Q: What does r2SCAN meta-GGA give for Cs2KSn2F7 (#12)?
A: The E_hull is 91 meV/atom, the cohesive energy of the solid is 3.90 eV per atom, the calculated density is 4.14 g/cm^3 and the formation energy per atom including spin-orbit coupling is -2.654 eV per atom.

Q: What does r2SCAN meta-GGA give for MgScAl6 (#123)?
A: The calculated energy gap is 0.00 eV.

Q: What does r2SCAN meta-GGA give for Hf7ZrC8 (#225)?
A: The calculated density is 11.87 g/cm^3, the energy above the convex hull of competing phases is 1 meV/atom, the cohesive energy of the solid is 8.02 eV per atom and the DOS at EF is 0.12 per eV per atom.

Q: What does r2SCAN meta-GGA give for titanite-type CaAlSiO4F (temp. 600 K)?
A: The lattice thermal conductivity is 4.1 W/(m K), the lattice thermal conductivity without isotope scattering is 4.1 W/(m K), the κL at 100 nm grain size is 3.6 W/(m K), the phonon thermal diffusivity Dph is 1.2 mm²/s, the constant-volume heat capacity is 3.41 MJ/(m³ K) and the heat-capacity-weighted relative anharmonic linewidth (% of phonon frequency) is 3.8.

Q: What does Boltzmann equation in r2SCAN give for Cu2InGaS4 (I-4)?
A: The off-diagonal fraction κOD/κL at 300 K (BTE, r2SCAN) is 1.62 %, the max/min LTC anisotropy at 300 K (DFT-r2SCAN + BTE) is 1.02, the lattice contribution to the thermal conductivity along the least conducting axis at 300 K, calculated by solving the BTE with the r²SCAN functional is 7.99 W/(m K), the average relative linewidth ⟨Γ/ω⟩ at 300 K from the r2SCAN phonon Boltzmann equation is 2.44 % and the r2SCAN BTE lattice thermal conductivity at 300 K, averaged over x, y and z is 8.09 W/(m K).

Q: What does DFT (PBEsol) give for CaLaGa2Si2 (#164)?
A: The density of states N(E) averaged over approximately EF ± 0.4 eV is 0.382 states/eV per atom and the highest zone-center phonon frequency of the computed cell is 374.4 1/cm.

Task: estimate the DFT (PBEsol) result for NbWMo4 (#35).
Answer: resistivity ρ at 300 K 5.9 micro-ohm cm

Task: estimate the the study of doping limits (r2SCAN, against HSE06's band edges) result for Ga3SiCN3 (#31).
Answer: p-type pinning energy relative to the VBM 1.91 eV, n-type Fermi-level pinning position below the conduction band edge 0.95 eV and higher of the two doping limits, each measured into the gap from its band edge 1.91 eV

Q: What does r2SCAN meta-GGA give for Cu4Au5Zn4 (#87)?
A: The C16 is 0.2 GPa.

Q: What does r2SCAN meta-GGA give for CaYPd2 (Fm-3m)?
A: The modulus of elasticity in shear is 30.7 GPa, the E-modulus is 81.6 GPa, the Poisson's ratio (μ) is 0.33, the calculated density is 6.67 g/cm^3, the bulk modulus −V(∂P/∂V) is 79.3 GPa and the universal anisotropy index A^U is 0.03.

Q: What does r2SCAN meta-GGA give for the (10-10) facet of PrPt4B (#191) (terminated by PtB over 4 Pt)?
A: The WF is 5.37 eV.

Q: What does r2SCAN with HSE06 band edges give for the Nb_Mo defect in La3Mo4O16F (#2) (atomic position 2i: 0.31, 0.09, 0.01) (remark: further charges may be stable)?
A: The number of unpaired electrons in the 0 charge state is 1 and the number of unpaired electrons in the -1 charge state is 0.00.

Task: estimate the r2SCAN meta-GGA result for Hf4Ni3Al16 (#123).
Answer: average Bader charge of Hf 0.96 e, average Bader charge of Ni -3.28 e and average Bader charge of Al 0.38 e

Task: estimate the r2SCAN meta-GGA result for AgBiPdS3 (P212121).
Answer: E_f -0.36 eV per atom

Q: What does r2SCAN+rVV10 give for Sr2MgAsP (#36)?
A: The E_hull is 10 meV/atom, the cohesive energy of the solid is 3.72 eV per atom and the calculated density is 3.69 g/cm^3.

Q: What does r2SCAN+rVV10 give for L12 HfAl3?
A: The work of adhesion Wad on MgO(001) (r2SCAN+rVV10) is 1.51 J/m².

Q: What does r2SCAN+rVV10 give for BiSb3 (#25)?
A: The colour parameter L* is 91, the a* value is -1, the colour coordinate b* is -1 and the C* (CIELAB color) is 1.

Q: What does r2SCAN+rVV10 give for Fd-3m ZnGa2O4(100) on F-43m GaAs(100), fit 2?
A: The closest atomic contact across the interface is 1.89 angstrom.

Q: What does r2SCAN+rVV10 give for Rb3ScU2S6 (#12)?
A: The average Bader volume of Rb is 27.2 Å³, the average Bader volume of Sc is 10.9 Å³, the average Bader volume of U is 21.5 Å³ and the average Bader volume of S is 31.5 Å³.

Q: What does r2SCAN meta-GGA give for MgHfIr2 (#123)?
A: The imaginary dielectric function ε2 (interband only) at 3 eV is 9.4 and the imaginary dielectric function ε2 (interband only) at 5 eV is 13.

Task: estimate the r2SCAN meta-GGA result for BiMg2ScO6 (R3).
Answer: C15 1.6 GPa

Q: What does r2SCAN+rVV10 with HSE06 band edges give for the V_Sc defect in ScI3 (#148)?
A: The ZPL of the conduction-band-to-defect transition (initial charge state -2) is 1.13 eV, the reorganization energy for electron capture by the q = -2 defect is 0.78 eV, the mean energy of the phonons coupled to electron capture by a center of charge -2 is 16 meV, the lower limit of the Huang-Rhys parameter for electron capture at q = -2 is 48.8 and the classical barrier for nonradiative electron capture in the -2 charge state is 0.04 eV.

Task: estimate the HSE06 hybrid DFT result for Ti3TaSn2 (#164).
Answer: atomic volume 17.9 Å3/atom

Q: What does r2SCAN meta-GGA give for CaAg8 (I4/mmm)?
A: The atomic volume is 18.5 Å3/atom.